With DFT (r2SCAN), we obtain for the boron interstitial (B<sub>i</sub>) in TaW in Fd-3m (remark: sensitive to the k-mesh) a single-atom boron binding energy in the host of -0.93 eV.